Within HSE06 hybrid DFT, AgCsTe (P-6m2) is found to have a conventional cell volume (3 atoms) of 114.7 Å³.

Rb2NaBiF6 (Fm-3m) was studied in r2SCAN+rVV10, where its conventional cell volume (Z = 4) equals 709.2 Å³.

antiperovskite AsMg3N (Pm-3m) was studied in HSE06 hybrid DFT, where its conventional cell volume (Z = 1) equals 73.99 Å³ and its volume per atom equals 14.80 Å³.

Bi4S3Te3 (R3m) was studied in HSE06+D3, where its conventional cell volume (hexagonal axes) equals 848.1 Å³ and its number of formula units Z equals 3.

Br6MgSn (R-3) was studied in r2SCAN meta-GGA, where its conventional cell volume (hexagonal axes) equals 693.1 Å³, its number of formula units Z equals 3 and its volume per atom equals 28.88 Å³.

CdMgSSe (R3m) was studied in PET-MAD-S 1.6 (machine-learned potential), where its conventional cell volume (hexagonal axes) equals 308.2 Å³ and its number of formula units Z equals 3.

C3Ta2 (Cmcm) was studied in DFT (PBEsol), where its conventional cell volume equals 198.2 Å³ and its number of formula units Z equals 4.

Within DFT (PBEsol), C4Mg3N8Zn (R-3m) is found to have a conventional cell volume (hexagonal axes) of 516.4 Å³ and a number of formula units Z of 3.

RbScTe2 (P-3m1) was studied in DFT (PBEsol), where its conventional cell volume (4 atoms) equals 132.5 Å³.

Cs4GaNbBr12 (R-3m) was studied in DFT (PBE), where its conventional cell volume (hexagonal axes, Z = 3) equals 2122 Å³.

Within DFT (PBE), CsCl-type AuY is found to have a conventional cell volume of 46.85 Å³ and a number of formula units Z of 1.

Within DFT (PBEsol), Cu2Sb-type AlGeMn (P4/nmm) is found to have a conventional cell volume (6 atoms) of 86.34 Å³ and a volume per atom of 14.39 Å³.

Cr3FeO6 (R-3) was studied in r2SCAN+U, where its conventional cell volume (hexagonal axes) equals 589.8 Å³ and its number of formula units Z equals 6.

InSc2Zr (P4/mmm) was studied in HSE06 hybrid DFT, where its conventional cell volume equals 92.86 Å³ and its number of formula units Z equals 1.

chalcopyrite GeMgSb2 was studied in r2SCAN+rVV10, where its conventional cell volume (Z = 4) equals 496.8 Å³.

Al3Cl13Cs2Li2 (P1) was studied in r2SCAN+rVV10, where its conventional cell volume (20 atoms) equals 541.6 Å³ and its volume per atom equals 27.08 Å³.